Computed values

crystal  space group  case  theory  remark  result
AgIn2PSe2  I-4m2  -  vdW-DF-cx  -  E_form -0.28 eV atom⁻¹
cubic Ge(111)/cubic RuSi(100) stack  -  -  r2SCAN+rVV10  -  work of separation 2.40 J m-2; closest atomic contact across the interface 2.40 Å; dipole-induced potential shift at the interface 0.159 eV
hexagonal LuScO3  P6_3/mmc, #194  -  r2SCAN meta-GGA  -  energy above hull (E_hull) 59 meV per atom; atomization energy per atom 7.18 eV atom⁻¹; volumetric mass density 6.80 g cm⁻³
orthorhombic MgYZn4  Immm, #71  -  MACE-MPA-0 (machine-learned potential)  -  volume 19.0 Å3/atom
cubic RuAl(110)/tetragonal InGaAs2(100) [zincblende (110)] stack  -  -  r2SCAN+rVV10  -  closest atomic contact across the interface 2.39 Å; dipole-induced potential shift at the interface 0.52 eV
orthorhombic InAlSeS2  Cmc2_1, #36  valence-band holes  HSE06 with spin–orbit coupling  -  thermopower at 900 K for a doping level of 1e+18 cm⁻³ 763 μV K⁻¹; thermopower at 900 K for a doping level of 1e+19 cm⁻³ 564 μV K⁻¹; thermopower at 900 K for a doping level of 1e+20 cm⁻³ 367 μV K⁻¹; thermopower at 900 K for a doping level of 1e+21 cm⁻³ 180 μV K⁻¹
LaMgRhGe2  I-4m2  -  r2SCAN meta-GGA  -  5d-projected electron count per La site in the occupied bands 2.2; normalized first moment of the occupied La 5d projected density of states about EF -2.26 eV; 4f-projected electron count per La site in the occupied bands 0.2; normalized first moment of the occupied La 4f projected density of states about EF -1.67 eV; 4d-projected electron count per Rh site in the occupied bands 8.5; normalized first moment of the occupied Rh 4d projected density of states about EF -2.09 eV
Ba5SnTe6  C2/m  -  r2SCAN+rVV10  -  largest phonon frequency in the Brillouin zone 143 cm⁻¹; highest zone-centre LO frequency 143 cm⁻¹; average phonon frequency ⟨ω⟩ 79 cm⁻¹; Debye temperature from the mean phonon frequency 152 K; maximum phonon gap 0 cm⁻¹; vibrational energy at 0 K 14.7 meV per atom
P-421c Pd4Se(001) on Fm-3m NaCl(100)  -  -  r2SCAN+rVV10 with HSE06 band edges  this method failed a lab check: a barrier's change between two metals on one substrate  barrier height ΦBn 2.67 eV; barrier height ΦBp 4.02 eV
tetragonal NaBiCu2O4  P4/nmm, #129  -  HSE06 hybrid DFT  -  theoretical minimum vertical gap between the valence and conduction bands 2.87 eV; theoretical electronic band gap Eg with SOC included 2.69 eV
Tm4O4(BO3)Cl  P21/c  Mg on Tm's site, site 4e at 0.32 0.61 0.78  HSE06 hybrid DFT  further charges may be stable; 4f levels left out  E(+2/+1) - E_VBM 0.51 eV; E_CBM - E(+2/+1) 6.03 eV; E(+1/-1) - E_VBM 1.16 eV; E_CBM - E(+1/-1) 5.37 eV
rhombohedral RbNa2CeF6  R3, #146  -  r2SCAN+U  -  energy above hull (E_hull) 70 meV per atom; volumetric mass density 3.85 g cm⁻³
stannite-type Cu2HgSnTe4  -  XPS Sn 3d signal, reference: white tin, in space group 141  r2SCAN meta-GGA  -  binding energy below the Fermi energy 486.09 eV; core-level shift (CLS) 1.19 eV; initial-state BE shift 0.79 eV; final-state contribution to the core-level shift 0.40 eV
CaAg5In7  Imm2  -  r2SCAN meta-GGA  -  E_form -0.17 eV atom⁻¹
CaSn2Sb  P4/mmm  -  r2SCAN+rVV10  -  width of the photon-energy range with hyperbolic dispersion 0.00 eV; average imaginary part of the interband relative permittivity (800–2500 nm) 60
triclinic KPuGe2Br8  P-1, #2  -  r2SCAN+rVV10 shifted to the HSE06 gap  -  n(589 nm) at 38° from the a axis 1.91; principal index of refraction at λ = 589 nm with vibration direction 17° from c 1.97; refractive index at 589 nm for light polarized at 39° to b 2.03
La3GaBr3  Pm-3m  -  r2SCAN+rVV10  -  bulk modulus K 49 GPa
AsSe2S  P1  -  HSE06 hybrid DFT  -  theoretical electronic band gap 0.86 eV
cubic Hf3GeO8  P-43m, #215  nitrogen at the oxygen position, reduced coordinates (0.2, 0.2, 0.2), position 4e  r2SCAN with HSE06 band edges  further charges may be stable  ZPL (e⁻ capture at q = 0) 4.48 eV; relaxation energy for electron capture in charge state 0 1.17 eV; average vibrational quantum for electron capture by a centre of charge 0 56 meV; lower-bound estimate of the Huang–Rhys parameter S for electron trapping in charge state 0 20.9; Eem (radiative e⁻ capture, initial charge 0) 3.32 eV
monoclinic La3CoAl  C2/m, #12  -  r2SCAN meta-GGA  -  absorption cross section per unit volume of a small sphere in water from 400 to 700 nm 15 μm²/μm³; absorption cross section per unit volume of a small sphere in water from 700 to 1350 nm 4.7 μm²/μm³
cubic TmIr2  Fd-3m, #227  (100) facet, outermost layer half a plane of Tm, subsurface 2 Ir  r2SCAN meta-GGA  -  workfunction 3.96 eV
monoclinic Bi2InSbSe6  Pm, #6  -  DFT-LDA  -  volume 27.8 Å3/atom
rhombohedral Ba3Mg2Al7  R-3m, #166  -  r2SCAN meta-GGA  -  mean net atomic charge of Ba from Bader analysis 1.02 e; mean net atomic charge of Mg from Bader analysis 1.36 e; mean net atomic charge of Al from Bader analysis -0.83 e
rhombohedral NaBa2InTe3  R3m, #160  -  HSE06 hybrid DFT  -  theoretical minimum vertical gap between the valence and conduction bands 2.18 eV; theoretical electronic band gap Eg with SOC included 1.67 eV